When TaMo$_2$Si$_6$ (C222) is calculated with GGA-PBEsol, the unit cell volume is 244.4 Å³ and the number of atoms in the cell is 18. We ran r²SCAN on Hf$_2$V$_2$O$_9$ (Cmce) and found that its conventional cell volume is 748.8 Å³ and its number of formula units Z is 4. We ran r²SCAN+rVV10 on MgZr$_2$N (P6$_3$/mmc) and found that its cell volume V is 144.1 Å³ and its number of atoms in the cell is 8. We ran GGA-PBE on GaBP2 (P3m1) and found that its cell volume (Z = 1) is 64.48 Å³.